Simulation summary

* Y2Mo4O15 in P21/c, holes: r2SCAN with spin–orbit coupling (remark: The holes are so heavy that they may hop rather than move in bands, which the calculation assumes) Seebeck coefficient at 600 K (doping 1e+18 per cm³) 808 μV/K, Seebeck coefficient at 600 K (doping 1e+19 per cm³) 610 μV/K, Seebeck coefficient at 600 K (doping 1e+20 per cm³) 412 μV/K, Seebeck coefficient at 600 K (doping 1e+21 per cm³) 214 μV/K
* Ag2Ga8Al in C2/m: r2SCAN states at the Fermi level 0.30 per eV per atom